## Ti2GaB3 [Imm2, No. 44]
DFT (PBEsol) results
vt (polycrystal): 5.394 km/s
θD^el: 816.7 K

## K2SrZn2S4 [C2/m, No. 12]
DFT (PBEsol) results
vt (polycrystal): 2.132 km/s
θD^el: 242.0 K

## Pt2CuAg5 [I4/mmm]
PET-OMAD-S (machine-learned potential) results
vt (polycrystal): 1.849 km/s
θD^el: 248.6 K

## Ir2CuZn [C2/m]
DFT (PBEsol) results
vt (polycrystal): 2.432 km/s
θD^el: 342.8 K

## BaSr2CdTe4 [Cmmm, No. 65]
DFT (PBEsol) results
vt (polycrystal): 1.764 km/s
θD^el: 179.1 K

## ordered Ta0.375Nb0.625Co [Cm, No. 8]
MACE-MPA-0 (machine-learned potential) results
vt (polycrystal): 2.293 km/s
θD^el: 317.1 K

## RhAgAuZn3 [I4/mmm]
r2SCAN meta-GGA results
vt (polycrystal): 1.923 km/s
θD^el: 262.6 K

## CoAu4Ni2Cu [P4mm]
DFT (PBEsol) results
vt (polycrystal): 1.759 km/s
θD^el: 246.3 K

## MgHfGeO5 [Cmc21]
MACE-MPA-0 (machine-learned potential) results
vt (polycrystal): 3.231 km/s
θD^el: 464.6 K

## Y5Sc3O4 [C2]
MACE-MPA-0 (machine-learned potential) results
vt (polycrystal): 3.008 km/s
θD^el: 378.3 K

## Au2AlFeO4 [R-3m]
r2SCAN meta-GGA results
vt (polycrystal): 2.550 km/s
θD^el: 375.4 K